- ScMn2Al9 (P6/mmm): GGA-PBE unit-cell volume (Z = 1) 189.7 Å³
- Sr3SbP (P21/c): r2SCAN+rVV10 volume of the unit cell 680.6 Å³, number of atoms in the cell 20
- BaSnOTe (P4/nmm): r²SCAN unit cell volume (8 atoms) 239.8 Å³
- FeIr2Al4 (I4/mmm): BEEF-vdW cell volume (14 atoms) 205.6 Å³